Simulation summary

[r2SCAN] InGaAl8N4P6 (space group No. 8): cell volume = 669.2 Å³, number of formula units Z = 2
[r2SCAN0] diaspore (aluminum oxyhydroxide): unit cell volume = 115.8 Å³, number of atoms in the cell = 16, volume per atom = 7.240 Å³
[HSEsol] HfZn3Al3 (space group No. 166): unit cell volume (hexagonal axes) = 374.1 Å³, number of atoms in the cell = 21, volume per atom = 17.81 Å³
[MACE-MPA-0 (machine-learned potential)] In8O8Te3S (space group No. 123): unit cell volume (Z = 1) = 348.1 Å³
[r2SCAN] hcp Nb (space group P63/mmc): volume of the unit cell = 37.01 Å³, number of atoms in the cell = 2
[PBEsol] B3 zinc oxide: volume of the unit cell (8 atoms) = 94.21 Å³
[r2SCAN] Pb3TaTi2O9 (space group No. 164): cell volume V = 189.9 Å³, number of atoms in the cell = 15
[r2SCAN] Ba4Nb4O11 (space group No. 123): unit-cell volume = 276.6 Å³, number of atoms in the cell = 19
[MS1] ordered AlP0.5As0.5 (space group No. 115): cell volume V = 87.61 Å³, number of atoms in the cell = 4
[PET-OMat-S (machine-learned potential)] Si3Bi4 (space group P-43m): unit cell volume (7 atoms) = 226.7 Å³, volume per atom = 32.39 Å³
[PET-MAD-S 1.6 (machine-learned potential)] AuAs (space group No. 63) (remark: doubtful: it relaxed to a cell whose proportions differ from the given one's by over 8%): unit cell volume (8 atoms) = 169.1 Å³
[PBEsol] Ba4IrS6 (space group No. 167): cell volume (hexagonal axes) = 1708 Å³, number of formula units Z = 6